Formula & Space group & Theory & Remark & Calculated Eg [eV] & experiment \\
\hline
CaPtAs2 & P2/m & HSE06 & - & 0.0 & - \\
Mg2CuAlS4 & I-42m & HSE06 & - & 3.5 & - \\
Mg3(SeO4)2F2 & P21/c & HSE06 & - & 6.2 & - \\
orthorhombic B2PN & Amm2, #38 & HSE06 & - & 1.0 & - \\
triclinic Nb10Ti2Ba6Si8O51 & P1, #1 & HSE06 & - & 4.3 & - \\
monoclinic Ac2PmRb3Se6 & C2/m, #12 & r2SCAN+rVV10 & 4f levels left out & 2.6 & - \\
orthorhombic SnRh6Cr5 & Immm, #71 & r2SCAN & - & 0.0 & - \\
tetragonal AuCuCs2H6 & I4/mmm, #139 & r2SCAN & - & 2.2 & - \\
triclinic CoLa3Si3 & P-1, #2 & r2SCAN & - & 0.0 & - \\
orthorhombic ZnHg2MgS4 & Pmn21, #31 & HSE06 & - & 1.9 & - \\
trigonal indium(III) selenide & P-3m1, #164 & HSE06 & - & 0.6 & In2Se3 (phase not stated): band gap = 1.3 eV (indirect, bulk) \\
SrIr2O6 & P-31m & HSE06 & - & 1.4 & - \\